Simulation summary

r2SCAN meta-GGA predicts that Pt3Tl7 (Im-3m, no. 229) has a conventional cell volume of 957.4 Å³, a number of formula units Z of 4 and a volume per atom of 23.93 Å³.

r2SCAN meta-GGA predicts that Ta4CSb2P (P-3m1, no. 164) has a conventional cell volume of 138.2 Å³, a number of formula units Z of 1 and a volume per atom of 17.28 Å³.

PET-MAD-S 1.6 (machine-learned potential) gives ZrTiIr6 (P4/mmm, no. 123) a conventional cell volume of 119.3 Å³ and a number of formula units Z of 1.

MACE-MPA-0 (machine-learned potential) predicts that TaW5Re (Fmm2) has a conventional cell volume of 453.3 Å³ and a number of atoms in the cell of 28.

r2SCAN meta-GGA gives V5Zn (Cmmm, no. 65) a conventional cell volume (12 atoms) of 159.8 Å³ and a volume per atom of 13.32 Å³.

PBE+U predicts that Li2Cr4O7 (C2/c, no. 15) has a conventional cell volume (Z = 4) of 578.8 Å³.

r2SCAN+D3(BJ) gives KRbPdH2 (Cmcm, no. 63) a conventional cell volume of 428.1 Å³ and a number of formula units Z of 4.

DFT (PBE) gives Co4Fe2AlGe (P4/nmm, no. 129) a conventional cell volume of 187.2 Å³, a number of formula units Z of 2 and a volume per atom of 11.70 Å³.

DFT (PBEsol) gives cubic antiperovskite Sr3SiO (Pm-3m, no. 221) a conventional cell volume of 124.6 Å³ and a number of atoms in the cell of 5.

DFT (PBE) gives LaFe9P5 (P63/mmc, no. 194) a conventional cell volume of 390.3 Å³ and a number of atoms in the cell of 30.

DFT (PBEsol) gives B1 HfN a conventional cell volume of 90.54 Å³, a number of atoms in the cell of 8 and a volume per atom of 11.32 Å³.

r2SCAN meta-GGA gives NiAl7 (C2/m) a conventional cell volume (Z = 2) of 237.8 Å³.

DFT (PBEsol) predicts that In4Ga2P3As3 (Cm, no. 8) has a conventional cell volume of 597.3 Å³, a number of formula units Z of 2 and a volume per atom of 24.89 Å³.

HISS gives MgRuGa (Pmmm, no. 47) a conventional cell volume of 53.14 Å³ and a number of atoms in the cell of 3.

r2SCAN meta-GGA gives Li3RuO4 (P2/c, no. 13) a conventional cell volume of 141.9 Å³ and a number of formula units Z of 2.

DFT (PBEsol) predicts that Sr4In5La (P4/mmm, no. 123) has a conventional cell volume (10 atoms) of 314.9 Å³ and a volume per atom of 31.49 Å³.